Computed values

Task: estimate the GGA-PBEsol result for Mg2SnGeO6 (C2/m) (remark: doubtful: the cell and its end members may not have kept one structure).
Answer: energy of mixing ΔE_mix (reference states: MgGeO3 and MgSnO3, both in space group Cmcm) 11.91 meV per atom